We ran DFT (r2SCAN) on SnInBa (P63/mmc) and found that its Re(ε) at 633 nm is 6.2 and its ε_2 at 633 nm is 25.
When Au3NiY4 (Pmm2) is calculated with DFT (r2SCAN), the Re(ε) at 633 nm is -5.9 and the ε_2 at 633 nm is 15.
When BiPd3 (Pmmn) is calculated with DFT (r2SCAN), the Re(ε) at 633 nm is -6.0 and the ε_2 at 633 nm is 22.
When Ir4CuAl5 (P4/mmm) is calculated with DFT (r2SCAN), the Re(ε) at 633 nm is -2.7 and the ε_2 at 633 nm is 18.
We ran DFT (r2SCAN) on Ga4Zn7Ca3 (C2/m) and found that its Re(ε) at 633 nm is -11 and its ε_2 at 633 nm is 25.
When LaAu2Sn2 (P4/nmm) is calculated with DFT (r2SCAN), the Re(ε) at 633 nm is -2.0 and the ε_2 at 633 nm is 22.
We ran DFT (r2SCAN) on Al5RhLa (P4/mmm) and found that its Re(ε) at 633 nm is -0.14 and its ε_2 at 633 nm is 20.
When Mn2Te2Se (R-3m) is calculated with r2SCAN+rVV10, the Re(ε) at 633 nm is -0.45 and the ε_2 at 633 nm is 10.